Calculated properties

Q: What does r2SCAN give for Sc$_{5}$Sn$_{2}$Si$_{2}$ (space group Cmce)?
A: The C$_{abs}$/V of a small sphere in water (400–700 nm) is 16 μm²/μm³ and the C$_{abs}$/V of a small sphere in water (700–1350 nm) is 6.6 μm²/μm³.

Task: estimate the r2SCAN result for AgGaAl$_{14}$ (space group Amm2).
Answer: C$_{abs}$/V of a small sphere in water (400–700 nm) 2.6 μm²/μm³ and C$_{abs}$/V of a small sphere in water (700–1350 nm) 0.80 μm²/μm³

Q: What does r2SCAN+rVV10 give for Y$_{5}$Sb$_{4}$S (space group I4/m)?
A: The C$_{abs}$/V of a small sphere in water (400–700 nm) is 12 μm²/μm³ and the C$_{abs}$/V of a small sphere in water (700–1350 nm) is 4.9 μm²/μm³.

Task: estimate the r2SCAN result for HfTa5Nb6 (space group Immm).
Answer: C$_{abs}$/V of a small sphere in water (400–700 nm) 17 μm²/μm³ and C$_{abs}$/V of a small sphere in water (700–1350 nm) 3.5 μm²/μm³